DFT results

Q: What does r2SCAN meta-GGA give for CaTaAsO6 (P-31c) (at 600 K)?
A: The a-axis lattice thermal conductivity of a single 100 nm grain is 2.9 W/m·K, the intragrain lattice thermal conductivity along b for a grain size of 100 nm is 2.9 W/m·K and the c-axis κph within one 100 nm crystallite is 1.4 W/m·K.

Task: estimate the r²SCAN+rVV10 result for Pb₃Bi₂S₆ (#12).
Answer: electron effective mass m* 0.24 m0